DFT results

CuFeI₂Br₂ (P1) by HSE06 -> computed direct gap E_g^dir 1.94 eV, computed band gap with SOC 1.78 eV
CrSbO₂F₆ (P1̄) by HSE06 -> computed direct gap E_g^dir 2.82 eV, computed band gap with SOC 2.81 eV
C₁₀H₁₈CuN₂O₈ (P2₁/c) by HSE06 -> computed direct gap E_g^dir 3.49 eV
RaSrCl₄ (P4/mmm) by r2SCAN+rVV10 -> computed direct gap E_g^dir 5.52 eV, computed band gap with SOC 5.46 eV
Ca₄GdO(BO₃)₃ (Cm) by HSEsol -> computed direct gap E_g^dir 6.12 eV
Na₂BaPuBr₈ (P2/m) by HSE06 -> computed direct gap E_g^dir 1.17 eV
Pr₂Mn₃Sb₄S₁₂ (P1̄) by HSE06 (remark: 4f levels left out) -> computed direct gap E_g^dir 2.02 eV, computed band gap with SOC 1.75 eV
two-layer pseudowollastonite (CaSiO₃) by HSE06 -> computed direct gap E_g^dir 6.58 eV, computed band gap with SOC 6.54 eV
Cs₃Sr₂NpO₆ (C2/m) by HSE06 -> computed direct gap E_g^dir 3.04 eV
Ca₂BiMnO₆ (C2/m) by HSE06 -> computed direct gap E_g^dir 1.82 eV
Ba3Yb2O5Cl2 (I4/mmm) by HSE06 -> computed direct gap E_g^dir 4.94 eV
antifluorite Li₂Se by HSE06 -> computed direct gap E_g^dir 4.44 eV
Na₄TiO₄ (P1̄) by r²SCAN -> computed direct gap E_g^dir 4.03 eV
Ca2NpS4 (Pbam) by r²SCAN -> computed direct gap E_g^dir 0.79 eV, computed band gap with SOC 1.06 eV
CeU3O8 (Cmmm) by HSE06 -> computed direct gap E_g^dir 1.13 eV
MgCoF₅ (Immm) by HSE06 -> computed direct gap E_g^dir 4.38 eV
ullmannite-type IrSbSe by r²SCAN -> computed direct gap E_g^dir 1.67 eV
C₈H₆Br₂O₂ (P2₁/c) by HSE06 -> computed direct gap E_g^dir 4.08 eV, computed band gap with SOC 3.98 eV
Hf2ZrAu4Sn4 (I-42m) by HSE06 -> computed direct gap E_g^dir 1.16 eV, computed band gap with SOC 0.64 eV, computed smallest direct gap including spin–orbit coupling (SOC) 1.05 eV
Cd₃Al₂Se₆ (R3) by HSE06 -> computed direct gap E_g^dir 2.39 eV, computed band gap with SOC 2.26 eV
Be2Si2As3P (C2) by GW (G₀W₀@r2SCAN) -> computed direct gap E_g^dir 1.95 eV, renormalisation factor Z at the valence-band maximum 0.79, QP weight at the CBM 0.80, computed band gap with SOC 1.81 eV, computed smallest direct gap including spin–orbit coupling (SOC) 1.88 eV
C13H15NO4Zn (P-1) by r2SCAN+rVV10 -> computed direct gap E_g^dir 2.41 eV
TlAg₂InSe₄ (I4̄) by HSE06 -> computed direct gap E_g^dir 0.41 eV, computed band gap with SOC 0.34 eV, computed smallest direct gap including spin–orbit coupling (SOC) 0.34 eV
TeSe₂ (C2/m) by HSE06 -> computed direct gap E_g^dir 1.59 eV, computed band gap with SOC 1.16 eV, computed smallest direct gap including spin–orbit coupling (SOC) 1.57 eV